Computed values

At the HSE12s level, MgPdPtTi in F-43m, No. 216 shows a unit cell volume (16 atoms) of 247.4 Å³.
At the DFT-r2SCAN level, In2MgPd2 in P4/mbm, No. 127 shows a unit cell volume of 186.2 Å³, a number of atoms in the cell of 10 and a volume per atom of 18.62 Å³.
At the DFT-PBEsol level, O6TeW in P4/mmm, No. 123 shows a cell volume V (Z = 1) of 109.0 Å³.
At the DFT-PBEsol level, O4SiSn in F-43m, No. 216 shows a volume of the unit cell (24 atoms) of 537.8 Å³.
According to DFT-r2SCAN, Co4LaP12 in Im-3, No. 204 has a conventional cell volume (Z = 2) of 475.0 Å³.
At the DFT-r2SCAN level, Bi3Li2S6Tl in C2/m, No. 12 shows a unit cell volume (Z = 2) of 583.4 Å³.
At the rVV10 level, CdSeSnTe in Pmn21, No. 31 shows a conventional cell volume of 230.8 Å³ and a number of formula units Z of 2.
According to DFT-PBE, Li6MnSb3 in I-4m2, No. 119 has a unit cell volume (20 atoms) of 406.8 Å³.